crystal	symmetry	functional	result
Ca₂MnCrO₆	P-1	r2SCAN+U	elastic modulus c45 1.0 GPa; elastic modulus c46 0.6 GPa; elastic modulus c56 3.4 GPa
Cu2InS3	Cc	r²SCAN	elastic modulus c44 20.3 GPa; elastic modulus c55 22.4 GPa; elastic modulus c66 30.4 GPa; elastic modulus c15 11.8 GPa; elastic modulus c25 -11.3 GPa; elastic modulus c35 0.2 GPa
La8CN3	C2/m	r2SCAN+rVV10	elastic modulus c44 2.4 GPa; elastic modulus c55 3.6 GPa; elastic modulus c66 30.7 GPa; elastic modulus c15 -1.2 GPa; elastic modulus c25 -1.4 GPa; elastic modulus c35 -3.2 GPa
RuIr₄	I4/m	r²SCAN	elastic modulus c11 666 GPa; elastic modulus c12 207 GPa; elastic modulus c13 244 GPa; elastic modulus c33 631 GPa; elastic modulus c44 289 GPa; elastic modulus c66 251 GPa
IrPt₂Ge₄	C2/m	r²SCAN	elastic modulus c44 67.9 GPa; elastic modulus c55 91.0 GPa; elastic modulus c66 86.3 GPa; elastic modulus c15 -25.6 GPa; elastic modulus c25 6.9 GPa; elastic modulus c35 3.1 GPa
VMnFeAl	F-43m	r²SCAN	elastic modulus c11 141 GPa; elastic modulus c12 102 GPa; elastic modulus c44 109 GPa
Mg₃RhCu	Cmcm	r²SCAN	elastic modulus c11 156 GPa; elastic modulus c12 58.9 GPa; elastic modulus c13 27.4 GPa; elastic modulus c22 81.3 GPa; elastic modulus c23 59.3 GPa; elastic modulus c33 155 GPa
Nb₄Ni₅Sn₅	I-4	r²SCAN	elastic modulus c16 1.2 GPa